compound & symmetry & system & theory & DOS near E$_{F}$ (about ±0.2 eV) [states/eV per atom] & elastic strain energy [meV atom⁻¹] & shear stress [GPa] \\
\hline
D022 VAl3 & I4/mmm & +4.5% shear strain between [100] and [001] & HSE06 & 0.142 & 10.34 & 5.134 \\